First-principles data

Task: estimate the r²SCAN result for PtFe2 in I4/mmm, #139.
Answer: magnetisation μ0M in r2SCAN 1.87 T